Calculated properties

Calculations on K2InGaTe4 in I-42m with r²SCAN+rVV10 yield a bulk modulus B_0 of 22 GPa.